Pb4La4Ti7O24 in Cmce by r²SCANh → mean atomic volume 13.0 Å³/atom
NiAuGa in Cmcm by r²SCAN → Ni 3d PDOS at E_F (states/eV/Ni atom) 0.54, Au 5d PDOS at E_F (states/eV/Au atom) 0.096, Ga 4s PDOS at E_F (states/eV/Ga atom) 0.084, Ga 4p PDOS at E_F (states/eV/Ga atom) 0.29
Ca2CuO2F2 in I4/mmm, at 600 K by r²SCAN → lattice thermal conductivity κ_L of an individual 100 nm crystallite along the a axis 3.8 W/(m K), κ_L along b in a single 100 nm grain 3.8 W/(m K), lattice thermal conductivity along the c axis within a single 100 nm grain 2.5 W/(m K)
pentamagnesium digallide (Mg5Ga2) in C2/c by r²SCAN → unscreened Drude plasma frequency ħω_p 3.84 eV, minimum principal-axis bare plasma energy ħω_p,min 3.24 eV, lowest plasmon energy 12.27 eV, plasmonic FOM (−Re ε/Im ε) at 633 nm 0.47, solar absorptance of an opaque sample 28 %, visible light transmission (VLT) through a 10 nm film 12 %
C6H18N8O6S2 in P-1 by HSE → calculated minimum direct band gap 4.25 eV, calculated band-gap energy (incl. SOC) 4.24 eV
Pm-3m TiIr3(110) on P31c Si3N4(10-10) by r²SCAN+rVV10 → shortest interatomic distance across the interface 2.08 Å, interfacial dipole shift -1.46 eV
MgAg5 in P-62m by HSE → calculated bandgap energy 0.00 eV
C15H15BF4N2 in P2_1 by r²SCAN+rVV10 shifted to the HSE06 gap → n(0) 1.80, electronic dielectric constant 3.23, index of refraction at 589 nm 1.87, birefringence in the long-wavelength limit 0.256, birefringence at 589 nm 0.310, Abbe's number 13
SrRhGa in P4/nmm, under biaxial strain of -0.75% in the (001) plane by HSE → frequency of the lowest Γ-point optical mode (negative values denote imaginary frequencies) 91.92 cm-1
ordered Ga0.75Al0.25N in Pmn2_1 by r²SCAN → B_0 201 GPa
ZrNiBi in Pmma by r²SCAN+rVV10 → density of states at the Fermi energy including spin-orbit interaction 0.51 per eV per atom
K3F2Br in Immm, +4.5% uniaxial strain along [100], other dimensions held by r²SCAN → avg. NN distance r_NN 2.733 Å, shortest Br–neighbor distance in the first coordination shell 3.454 Å, longest Br–X distance (X = first-shell neighbor) 3.590 Å
V4CoSe8 in C2/m, on the lattice of Ti4CoSe8 by PBEsol+DMFT → calculated bandgap energy 0.00 eV
Na3SbO3 in I-43m, Te_Sb, under the most favorable growth conditions for the defect by r²SCAN with HSE06 band edges → ΔH_f (E_F = E_VBM + E_g/2) 1.89 eV
NpNi2Ge2 in I4/mmm by r²SCAN → unscreened Drude plasma frequency ħω_p 3.55 eV, lowest plasmon energy 16.31 eV, solar absorptance of an opaque sample 47 %, visible light transmission (VLT) through a 10 nm film 37 %, ⟨ε_2^inter⟩ (800–2500 nm) 27
Ba2Cu2Cm2Ti2O11 in P4/mmm by r²SCAN+U → calculated bandgap energy 0.56 eV
TlCuO in P2_1/c by r²SCAN+U → formation energy -0.62 eV/atom
Li2CeBr6 in P-31c by r²SCAN+rVV10 → E_hull 0.0 meV per atom, cohesive energy per atom 3.58 eV/atom, volumetric mass density 4.14 g/cm3
BaAu2InSn in I-4m2 by r²SCAN → calculated bandgap energy 0.00 eV
face-centered cubic Au(111) on monoclinic AlNbO4(110) by r²SCAN+rVV10 → shortest interatomic distance across the interface 2.45 Å, interfacial dipole shift 0.193 eV
Mg4InGa3 in P4/mmm by r²SCAN → per-atom electron population of the occupied Ga(4p) states 2.7, gallium 4p band centre (filled states only, Fermi level at zero) -3.02 eV
In2GaAl2P5 in I-4m2 by rMGGAC → calculated min. direct gap 2.229 eV
V2Pt9Al in P4/mmm by r²SCAN → B_0 253 GPa
Gd2Ni2O5(010) surface in Ima2 by r²SCAN+U → specific surface energy 1.05 J m⁻²
tin monosulfide (SnS) in P-1 by r²SCAN with spin–orbit coupling (remark: The undoped crystal's own electrons and holes change the coefficient by 10 μV/K or more up to 10¹⁸ per cm³ at 900 K, and the second set's often at heavier doping and lower temperature too. Those values hang on the gap, and on giving electrons and holes the same relaxation time. r2SCAN usually makes a gap too narrow. HSE06 gives these bands a gap of 0.99 eV) → intrinsic thermopower at 600 K with a scattering rate proportional to the density of states -444 μV K⁻¹, intrinsic thermopower at 900 K with a scattering rate proportional to the density of states -360 μV K⁻¹
Fm-3m CoO(100) on R-3m CuCrO2(1-102) by r²SCAN+rVV10 → work of separation 2.07 J m⁻², shortest interatomic distance across the interface 1.97 Å, interfacial dipole shift -0.589 eV
Sr3GeO5 in P-43m, at p = 20 GPa by r²SCAN+D3(BJ) → calculated min. direct gap 3.189 eV
CaMgAu2Al in I-4m2 by r²SCAN → reflectance (λ = 450 nm) 64 %, reflectance (λ = 550 nm) 74 %, reflectance (λ = 633 nm) 82 %, reflectance (λ = 650 nm) 82 %
Sc2Rh in Fd-3m by r²SCAN → principal EFG component V_zz at the Rh site -0.53 ×10²¹ V/m², EFG asymmetry (Rh) 0.00
tetragonal Ga2AsP(100) [zincblende (110)] covered by orthorhombic IrSi(010) by r²SCAN+rVV10 with HSE06 band edges (remark: this method failed a lab check: a barrier's change between two metals on one substrate) → n-type Schottky barrier height 1.08 eV, p-type Schottky barrier height 0.68 eV
sulvanite Cu3VS4 in P-43m, P_S by HSE → acceptor ionization energy (-1/0) 0.77 eV, E_CBM - E(-1/0) 1.27 eV
Cu2B2Se3S in C2 by r²SCAN → vibrational frequency with the highest IR intensity 492 cm-1, intensity of the strongest infrared line 613 km/mol, sum of infrared (IR) band intensities 2002 km/mol, maximum polar LO phonon wavenumber 630 cm-1